First-principles data

## TiCoNiSi6 (space group P3m1), neutral Co-on-Ni antisite, 36-atom cell
rSCAN results
electronic DOS in a window of about ±0.4 eV centered on the Fermi energy: 0.265 states/eV per atom

## Ca1 Mg2 (space group Fd-3m)
DFT-r2SCAN results
ρ(300 K) for 8 nm × 8 nm wire from r2SCAN: 27.6 μΩ-cm

## O3 Pd1 Sr2 (space group Immm)
DFT-HSE06 results
theoretical direct band gap: 2.29 eV

## K1 Pt2 (space group Fd-3m)
DFT-PBE results
formation enthalpy: -0.19 eV atom⁻¹